DFT results

| Crystal | Space group | Functional | Computed electronic band gap [eV] |
|---|---|---|---|
| Hf$_{2}$Ni$_{3}$Cu$_{4}$ | #12 | DFT-r2SCAN | 0.0 |
| La$_{3}$SbN | #127 | r2SCAN+rVV10 | 0.0 |
| K7P3 | P63/mmc | HSE06 with spin-orbit coupling | 0.5 |
| LaAu$_{2}$InGe | #129 | DFT-HSE06 | 0.0 |